DFT results

crystal; space group; functional; result
KU(BO3)2; R-3, #148; r2SCAN+U; "mn* parallel to the (001) plane 1.2 m₀; electron effective mass along c 6.1 m₀"
Rb2NiMnCl6; R-3m, #166; r2SCAN+U+rVV10; mn* parallel to the (001) plane 1.4 m₀
CaTa2O(P4O13)(P2O7); C2/m, #12; r²SCAN; "b-axis electron effective mass 0.53 m₀; conduction-band effective mass along a 45 m₀"
Eu3SnI8; R-3m, #166; r2SCAN+rVV10; mn* parallel to the (001) plane 0.30 m₀
C32H32N2O3; C2; r2SCAN+rVV10; "b-axis electron effective mass 12 m₀; electron mass 3° off the a-axis 20 m₀"
MgMnTi(PO4)3; Cc, #9; r2SCAN+U; "CB effective mass me* at 3° from the a* direction 0.96 m₀; me* at 3° from c 6.3 m₀; b-axis electron effective mass 8.4 m₀"
C16H13IN2S; P-1, #2; r2SCAN+rVV10; "CB effective mass me* at 26° from the a* direction 3.2 m₀; effective mass of electrons at an angle of 7° to [1−1−1] 9.3 m₀; effective mass of electrons at an angle of 11° to [01−1] 30 m₀"
AgMgCo2F8; Amm2, #38; r2SCAN+U; "b-axis electron effective mass 9.0 m₀; conduction-band effective mass along a 12 m₀"
NaMgAuTe2; P2/c, #13; r2SCAN+rVV10; "conduction-band effective mass normal to the (001) plane 0.33 m₀; b-axis electron effective mass 0.77 m₀; conduction-band effective mass along a 0.93 m₀"
RbHg2InTe4; I222, #23; r2SCAN+rVV10; "conduction-band effective mass along a 0.16 m₀; b-axis electron effective mass 0.31 m₀; electron effective mass along c 0.51 m₀"
Ba2CoTaO6; Immm, #71; r2SCAN+U; "b-axis electron effective mass 1.5 m₀; conduction-band effective mass along a 6.1 m₀; electron effective mass along c 18 m₀"
Ba2CuO2Br; R-3m, #166; r2SCAN+rVV10; "mn* parallel to the (001) plane 0.85 m₀; electron effective mass along c 2.4 m₀"
Na3Tl(PO4)2; C2/m, #12; r²SCAN; "b-axis electron effective mass 0.56 m₀; CB effective mass me* at 8° from the a* direction 0.93 m₀; me* at 8° from c 1.1 m₀"
LiCm2RuO6; P21/c, #14; r²SCAN; "b-axis electron effective mass 1.5 m₀; electron m* at 4° relative to the a–b plane normal 2.0 m₀; electron mass 4° off the a-axis 2.6 m₀"
KCuPu2Te4; Cmcm, #63; r2SCAN+rVV10; "conduction-band effective mass along a 9.0 m₀; electron effective mass along c 11 m₀"
La2(CN2)NCl; Cmmm; r²SCAN; "conduction-band effective mass along a 0.91 m₀; electron effective mass along c 0.98 m₀; b-axis electron effective mass 1.6 m₀"
SrAgF5; C2/c; r²SCAN; "electron effective mass along c 0.38 m₀; electron effective mass m* parallel to the reciprocal axis a* 22 m₀"
Cs2RhU3O12; R-3m, #166; r²SCAN; "mn* parallel to the (001) plane 20 m₀; electron effective mass along c 11 m₀"
CaVP2O7; P-1, #2; r2SCAN+U; "effective mass of electrons at an angle of 16° to [1−1−1] 0.52 m₀; effective mass of electrons at an angle of 25° to [101] 0.54 m₀; me* at 16° from b 0.63 m₀"
CuMg30NbO32; P4/mmm; r²SCAN; electron effective mass along c 3.6 m₀
C6H6N2O4; Pc, #7; r2SCAN+rVV10; "electron mass 2° off the a-axis 8.7 m₀; electron m* at 2° relative to the a–b plane normal 15 m₀; b-axis electron effective mass 23 m₀"
Li4MnHfO6; C2, #5; r2SCAN+U; "effective mass of electrons at an angle of 7° to [101] 1.2 m₀; b-axis electron effective mass 3.3 m₀; effective mass of electrons at an angle of 7° to [10−1] 16 m₀"
In2(O2)F6; Fmmm, #69; r2SCAN+rVV10; "conduction-band effective mass along a 0.57 m₀; b-axis electron effective mass 0.59 m₀; electron effective mass along c 1.7 m₀"
FrCaAsO4; P21/m; r²SCAN; "CB effective mass me* at 7° from the a* direction 0.41 m₀; b-axis electron effective mass 0.42 m₀; me* at 7° from c 0.43 m₀"
NaBaBi; P-62m; r2SCAN+rVV10; "mn* parallel to the (001) plane 0.12 m₀; electron effective mass along c 0.18 m₀"
LiCr(CO3)(SO4); P21, #4; r2SCAN+U; b-axis electron effective mass 0.44 m₀
NiBSe3; C2/m, #12; r2SCAN+rVV10; "electron mass 3° off the a-axis 0.36 m₀; b-axis electron effective mass 0.40 m₀; electron m* at 3° relative to the a–b plane normal 0.98 m₀"
lambda-LaBO3; -; r²SCAN; "b-axis electron effective mass 7.2 m₀; electron effective mass along c 16 m₀; conduction-band effective mass along a 36 m₀"
K3Ca2HgF9; P-3m1, #164; r²SCAN; "mn* parallel to the (001) plane 0.97 m₀; electron effective mass along c 1.2 m₀"
Cs2TeOF4; Cmcm, #63; r²SCAN; "conduction-band effective mass along a 2.4 m₀; electron effective mass along c 2.6 m₀; b-axis electron effective mass 3.1 m₀"
CsK2AgS2; Pnnm, #58; r2SCAN+rVV10; "conduction-band effective mass along a 0.42 m₀; b-axis electron effective mass 0.61 m₀; electron effective mass along c 0.86 m₀"
K5BrO6; C2/m; r²SCAN; "electron m* at 11° relative to the a–b plane normal 0.57 m₀; b-axis electron effective mass 0.72 m₀; electron mass 11° off the a-axis 0.74 m₀"